Computed values

* monoclinic ZrO2, defect pair of a C-for-O substitution and a Nb-for-Zr substitution: HSE (remark: C_O–Nb_Zr(+7) may not be converged; the host may rearrange around C_O–Nb_Zr(+5); C_O–Nb_Zr(+5) may not be converged) transition level above valence band (+7/+5) 2.27 eV, transition level below conduction band (+7/+5) 2.94 eV
* wurtzite AlN (P63mc), defect pair of a Li-for-Al substitution and a Si-for-Al substitution: HSE transition level above valence band (+1/0) 0.66 eV, transition level below conduction band (+1/0) 4.94 eV, transition level above valence band (0/-1) 1.35 eV, transition level below conduction band (0/-1) 4.25 eV
* BaYCuTe2Se (Cmcm), La on Ba's site: DD-RSH-CAM transition level above valence band (+1/0) 1.47 eV, transition level below conduction band (+1/0) 0.03 eV
* c-In2O3, In-site vacancy: r²SCAN transition level above valence band (0/-3) 1.30 eV
* ordered Cs0.4Rb0.6Br (C2/m), Br-site vacancy, site 2d at 0 0.5 0.5: DD-RSH-CAM transition level above valence band (+1/0) 6.37 eV, transition level below conduction band (+1/0) 1.05 eV, transition level above valence band (0/-1) 6.99 eV, transition level below conduction band (0/-1) 0.43 eV
* PrBO3 (Pnma), Si-for-B substitution: DD-RSH-CAM (remark: further charges may be stable; 4f levels left out) transition level above valence band (+1/-1) 4.97 eV, transition level below conduction band (+1/-1) 3.06 eV
* intermetallic BaMg5Bi4 (P-3m1), native Mg interstitial: DD-RSH-CAM (remark: further charges may be stable) transition level above valence band (+2/+1) 0.53 eV, transition level below conduction band (+2/+1) 0.03 eV, transition level above valence band (+1/0) 0.56 eV, transition level below conduction band (+1/0) 0.00 eV
* AgHg2BS4 (Pmn21), antisite S on the Hg sublattice: r²SCAN with HSE06 band edges (remark: further charges may be stable) transition level above valence band (+2/+1) 0.25 eV, transition level below conduction band (+2/+1) 1.40 eV, transition level above valence band (+1/0) 0.72 eV, transition level below conduction band (+1/0) 0.92 eV
* Bi2CuSbO6 (P21/c), O-site vacancy, site 4e at 0.33 0.72 0.44: r²SCAN with HSE06 band edges (remark: further charges may be stable) transition level above valence band (+2/0) 1.13 eV, transition level below conduction band (+2/0) 1.74 eV
* Y2Mo4O15 (P21/c), O vacancy, site 4e at 0.28 0.65 0.08: HSE (remark: further charges may be stable) transition level above valence band (+2/+1) 3.41 eV, transition level below conduction band (+2/+1) 1.39 eV
* cubic CdTe, Er-for-Cd substitution: r²SCAN+rVV10 with HSE06 band edges (remark: further charges may be stable; 4f levels left out) transition level above valence band (+1/0) 1.56 eV, transition level below conduction band (+1/0) 0.01 eV
* CuHg2AlTe4 (Pmn21), N on Te's site, site 2a at 0 0.14 0.65: HSE transition level above valence band (0/-1) 0.03 eV, transition level below conduction band (0/-1) 0.98 eV
* monoclinic Ga2O3, defect pair of a Ti-for-Ga substitution and a Zn-for-Ga substitution: HSE transition level above valence band (+2/+1) 0.31 eV, transition level below conduction band (+2/+1) 3.88 eV, transition level above valence band (+1/0) 0.60 eV, transition level below conduction band (+1/0) 3.58 eV, transition level above valence band (0/-1) 4.08 eV, transition level below conduction band (0/-1) 0.11 eV
* AlV3O9 (C2/c), Mg on Al's site: HSE transition level above valence band (+1/-1) 0.79 eV, transition level below conduction band (+1/-1) 3.11 eV
* ordered Mg0.25Cd0.75S (P-43m), In-for-Cd substitution: r²SCAN+rVV10 with HSE06 band edges transition level above valence band (+1/0) 2.65 eV, transition level below conduction band (+1/0) 0.04 eV
* BaBi2B4O10 (P21/c), Sn-for-Bi substitution, site 4e at 0.27 0.65 0.63: r²SCAN with HSE06 band edges transition level above valence band (+1/0) 2.14 eV, transition level below conduction band (+1/0) 2.56 eV, transition level above valence band (0/-1) 2.38 eV, transition level below conduction band (0/-1) 2.32 eV
* Mg3TeSe2 (Cc), F on Te's site: DD-RSH-CAM transition level above valence band (+1/0) 3.11 eV, transition level below conduction band (+1/0) 0.93 eV, transition level above valence band (0/-1) 3.15 eV, transition level below conduction band (0/-1) 0.89 eV
* strontium tin sulfide (Sr2SnS4) (Ama2), Li-for-Sr substitution, site 4b at 0.25 0.19 0.46: r²SCAN+rVV10 with HSE06 band edges (remark: further charges may be stable) transition level above valence band (+1/-1) 0.81 eV, transition level below conduction band (+1/-1) 2.80 eV
* LiNbO3-type MgSnO3, N-for-O substitution: r²SCAN with HSE06 band edges transition level above valence band (+3/+2) 0.93 eV, transition level below conduction band (+3/+2) 3.22 eV, transition level above valence band (0/-1) 2.83 eV, transition level below conduction band (0/-1) 1.31 eV
* stibioclaudetite (SbAsO3), Sn-for-Sb substitution: r²SCAN+rVV10 with HSE06 band edges transition level above valence band (+1/0) 1.12 eV, transition level below conduction band (+1/0) 3.38 eV, transition level above valence band (0/-1) 1.65 eV, transition level below conduction band (0/-1) 2.85 eV
* sulvanite-type Cu3VTe4, Sm-for-Cu substitution: r²SCAN+rVV10 with HSE06 band edges (remark: 4f levels left out) transition level above valence band (+2/+1) 0.13 eV, transition level below conduction band (+2/+1) 0.97 eV, transition level above valence band (+1/0) 0.58 eV, transition level below conduction band (+1/0) 0.52 eV, transition level above valence band (0/-1) 0.83 eV, transition level below conduction band (0/-1) 0.27 eV
* calcium copper sulfide (CaCu2S2) (P-3m1), H interstitial: HSE (remark: further charges may be stable) transition level above valence band (+1/-1) 1.02 eV, transition level below conduction band (+1/-1) 1.40 eV
* AgGa3As2Se2 (P-4m2), Si-for-Ga substitution, site 1d at 0 0 0.5: r²SCAN with HSE06 band edges transition level above valence band (+1/0) 0.93 eV, transition level below conduction band (+1/0) 0.01 eV
* cubic Y2O3 (Ia-3), N on O's site next to a vacancy of Y: r²SCAN (remark: N_O–v_Y(-4) may not be converged) transition level above valence band (-3/-4) 3.28 eV
* chalcopyrite In0.5Ga0.5As, Si-for-Ga substitution: HSE (remark: further charges may be stable) transition level above valence band (+1/0) 0.86 eV, transition level below conduction band (+1/0) 0.00 eV
* ZnSeO3 (Pnma), S-for-O substitution, site 8d at 0.19 0.08 0.37: DD-RSH-CAM (remark: further charges may be stable) transition level above valence band (0/-4) 4.80 eV, transition level below conduction band (0/-4) 1.52 eV
* wolframite-type ZnWO4, H interstitial: r²SCAN with HSE06 band edges (remark: further charges may be stable) transition level above valence band (+1/0) 3.92 eV, transition level below conduction band (+1/0) 0.47 eV
* Li2GeO3 (Cmc21), Cr-for-Li substitution: r²SCAN with HSE06 band edges (remark: further charges may be stable) transition level above valence band (+3/+2) 0.54 eV, transition level below conduction band (+3/+2) 5.13 eV, transition level above valence band (+2/+1) 2.77 eV, transition level below conduction band (+2/+1) 2.90 eV, transition level above valence band (+1/-1) 4.43 eV, transition level below conduction band (+1/-1) 1.24 eV
* KPO3 (P21/c), Li interstitial: DD-RSH-CAM (remark: further charges may be stable) transition level above valence band (+1/0) 8.76 eV, transition level below conduction band (+1/0) 1.62 eV
* barium magnesium bismuth fluoride (BaMgBiF) (P4/nmm), antisite F on the Bi sublattice: DD-RSH-CAM (remark: further charges may be stable) transition level above valence band (+2/+1) 0.64 eV, transition level below conduction band (+2/+1) 1.07 eV, transition level above valence band (+1/0) 0.89 eV, transition level below conduction band (+1/0) 0.82 eV
* rubidium platinum sulfide (Rb2Pt3S4) (Fmmm), S-site vacancy: DD-RSH-CAM transition level above valence band (+1/0) 0.42 eV, transition level below conduction band (+1/0) 2.61 eV, transition level above valence band (0/-1) 2.63 eV, transition level below conduction band (0/-1) 0.40 eV
* gold oxide (Au2O3) (Fdd2), Nd-for-Au substitution: HSE (remark: 4f levels left out) transition level above valence band (+1/0) 0.59 eV, transition level below conduction band (+1/0) 1.93 eV